crystal & symmetry & theory & remark & result \\
\hline
Cd3Hg3Se2S4 & Cm & r2SCAN+rVV10 & - & cell volume V 633.8 Å³; number of atoms in the cell 24 \\
Na$_2$MgMn$_2$O$_6$ & C2/m & r2SCAN+U & - & unit cell volume 237.8 Å³; number of formula units Z 2 \\
Nb$_4$CoNi$_5$Al$_2$ & Amm2 & MACE-MPA-0 (machine-learned potential) & - & unit-cell volume 324.4 Å³; number of formula units Z 2 \\
Lu$_3$Pd$_4$ & R$\bar{3}$ & r2SCAN+rVV10 & - & unit cell volume (hexagonal axes) 798.0 Å³; number of atoms in the cell 42 \\
NbMoAlC & P-3m1 & PET-OMAD-S (machine-learned potential) & - & unit cell volume (Z = 2) 109.5 Å³ \\
Hf6CN5 & C2/m & r2SCAN & - & unit cell volume (Z = 2) 279.5 Å³; volume per atom 11.65 Å³ \\
(ClO$_2$F)(ClF$_3$) & P1 & r2SCAN+rVV10 & - & cell volume V (Z = 1) 125.1 Å³ \\
LiOsF6 & R-3 & LDA & doubtful: it relaxed to a cell whose proportions differ from the given one's by over 8% & conventional cell volume (hexagonal axes) 266.3 Å³; number of formula units Z 3 \\
Lu$_2$BiPO$_6$ & R3m & r2SCAN+rVV10 & - & unit cell volume (hexagonal axes) 487.9 Å³; number of atoms in the cell 30 \\
NbNiGa & F$\bar{4}$3m & r2SCAN+rVV10 & - & volume of the conventional unit cell (12 atoms) 184.6 Å³ \\
Pb$_3$Hg$_3$SeTe$_5$ & Pmm2 & PET-OMat-S+D3(BJ) (machine-learned potential) & - & unit-cell volume 478.3 Å³; number of formula units Z 1 \\
Ti$_3$YN & Pm$\bar{3}$m & PBEsol & - & volume of the unit cell (5 atoms) 78.15 Å³; volume per atom 15.63 Å³ \\
HfVSe$_3$Te & Pm & r2SCAN+D3(BJ) & - & cell volume V 289.7 Å³; number of atoms in the cell 12 \\
FeBi3O7 & C2221 & MACE-MPA-0 (machine-learned potential) & not the ground state & unit cell volume (Z = 4) 627.7 Å³ \\
MgPt$_2$ & P$\bar{6}$2m & r2SCAN+SOC & - & unit cell volume 92.41 Å³; number of atoms in the cell 6 \\
Sc$_2$MgSnC & P4/mmm & r2SCAN & - & cell volume V 90.40 Å³; number of formula units Z 1 \\
CaAl2O(BO3)2 & R32 & HSE06 & - & unit cell volume (hexagonal axes, 36 atoms) 472.7 Å³ \\
Ag$_4$CuNiSn$_2$ & Pm & PBE & - & unit cell volume (Z = 1) 140.4 Å³; volume per atom 17.55 Å³ \\
Sr3Sn2N2 & P21/m & r2SCAN+rVV10 & - & cell volume V (14 atoms) 345.8 Å³; volume per atom 24.70 Å³ \\
potassium azide (KN$_3$) & R$\bar{3}$m & mBEEF & - & unit cell volume (hexagonal axes) 245.5 Å³; number of formula units Z 3 \\
Sc8Ga2Bi & C2/m & r2SCAN & - & volume of the unit cell (22 atoms) 488.6 Å³ \\
tetradymite-type Hf$_2$PTe$_2$ & - & optB88-vdW & - & conventional cell volume (hexagonal axes, 15 atoms) 382.3 Å³ \\
YBiSe$_3$ & P2$_1$/m & r2SCAN+rVV10 & - & unit-cell volume 299.0 Å³; number of formula units Z 2 \\
C5Si3 & Pm & MACE-MPA-0 (machine-learned potential) & - & unit cell volume 75.16 Å³; number of formula units Z 1; volume per atom 9.395 Å³ \\
Al$_4$P$_2$BiSb & P$\bar{4}$m2 & MS0 & - & volume of the conventional unit cell 202.1 Å³; number of formula units Z 1; volume per atom 25.27 Å³ \\
CaCo2In3 & Cmcm & r2SCAN & - & volume of the unit cell 483.8 Å³; number of atoms in the cell 24 \\
Na$_2$LiCr$_4$O$_8$ & Pmmn & PBE+U & - & unit-cell volume (30 atoms) 332.4 Å³ \\
ZrWMo$_2$N$_4$ & P2/m & PBE & - & unit-cell volume (8 atoms) 85.30 Å³ \\
MoS2 & P-6m2 & HSE06+D3 & - & unit-cell volume 163.5 Å³; number of formula units Z 3 \\
indium tantalate (InTaO$_4$) & P2$_1$2$_1$2 & r2SCAN & - & volume of the conventional unit cell 145.7 Å³; number of formula units Z 2 \\
ordered PbTe$_{0.5}$S$_{0.5}$ & P4/mmm & PBE & - & cell volume V 126.6 Å³; number of atoms in the cell 4; volume per atom 31.66 Å³ \\
AlSc2N3 & Immm & PBE & - & volume of the unit cell (12 atoms) 127.3 Å³; volume per atom 10.60 Å³ \\